Calculated properties

r²SCAN run on Y₄SiAsSe₂ in P2/m finished: K_0 = 76 GPa
r²SCAN run on Cs3SrBiZrTe3 in P21/c finished: K_0 = 11 GPa
r²SCAN run on KBaHfTaO₆ in F4̄3m finished: K_0 = 186 GPa
r²SCAN run on Nb₃Mn₂Fe in P4/mmm finished: K_0 = 212 GPa
r²SCAN run on Pd₅CuAl₂ in Pbam finished: K_0 = 178 GPa
GGA-PBEsol run on Tb₂B in R3̄m finished: K_0 = 33 GPa
r²SCAN run on LaY₂Au₃ in Cmmm finished: K_0 = 85 GPa
r²SCAN run on ZrTiZnGa in I4̄m2 finished: K_0 = 113 GPa
r²SCAN run on monoclinic ErNbO₄ finished: K_0 = 161 GPa
r²SCAN+U run on K₃Co₂F₇ in C2 finished: K_0 = 62 GPa
r²SCAN+rVV10 run on ZnWS₄ in I4̄ finished: K_0 = 22 GPa
r²SCAN run on V₂MnCo₃Ga₂ in Pn3̄m finished: K_0 = 177 GPa
r²SCAN+rVV10 run on SiO2 in I-42d finished: K_0 = 27 GPa [lab value: SiO2 (amorphous, fused quartz): bulk modulus = 36.4 GPa (ultrasonic)]
r²SCAN run on Na₅GeP₃ in P2₁/c finished: K_0 = 33 GPa
r²SCAN run on Cu₂MgSnS₄ in P4̄2m finished: K_0 = 72 GPa
GGA-PBEsol run on Ba₄SSe₃ in R3̄m finished: K_0 = 42 GPa